Computed values

Crystal	Space group	Case	Method	Remark	Result
B1 P2 Rb3	C2/c	-	r2SCAN+rVV10	-	elastic stiffness constant C11 33.0 GPa; elastic stiffness constant C12 13.1 GPa; elastic stiffness constant C13 15.5 GPa; elastic stiffness constant C22 29.2 GPa; elastic stiffness constant C23 14.0 GPa; elastic stiffness constant C33 33.2 GPa
Rh2 S3 Sn3	R-3	-	HSE06	-	theoretical electronic band gap 1.00 eV
O12 Ra3 Sr1 W2 Zn2	R3m	-	r²SCAN	-	average electron effective mass 1.60 m0
rock salt SrO	-	tantalum substitutional on strontium (TaSr), 1 of 16 replaced	r²SCAN	doubtful: the moment doesn't fit the electron count, so bands are partly filled on this k-mesh	total spin moment per cell 0.533 Bohr magnetons; maximum local spin moment 0.340 Bohr magnetons
C13H10Cl2O3S	P-1	-	r2SCAN+rVV10	-	Pugh's ratio B/G 2.63; P-wave velocity VP 3.31 km s⁻¹; sound velocity vT (shear mode) 1.66 km s⁻¹; mean sound speed 1.86 km s⁻¹; θ_Debye 250 K; minimum lattice thermal conductivity 0.75 W/m-K
As2 Pd1	Pa-3	neutral vacancy on the palladium sublattice (VPd), palladium-rich environment	r²SCAN	ends as As on Pd's site beside a vacancy of As	formation energy of the unrelaxed defect 3.94 eV; total magnetic moment change ΔM 0.0 Bohr magnetons
Ag1 Co3 Nb1 Ni1	R3m	-	HSE06	-	near-Fermi-level density of states (DOS, window half-width ≈ 0.2 eV) 0.396 states/eV per atom; near-EF spin polarization -27.83 %; maximum local spin moment 2.057 Bohr magnetons
Ag4 Ga1 Zn2	Cmmm	-	r²SCAN	metallic, and in good metals electrons carry most of the heat	Pugh's ratio B/G 3.23; P-wave velocity VP 3.84 km s⁻¹; sound velocity vT (shear mode) 1.80 km s⁻¹; mean sound speed 2.02 km s⁻¹; θ_Debye 234 K; minimum lattice thermal conductivity 0.62 W/m-K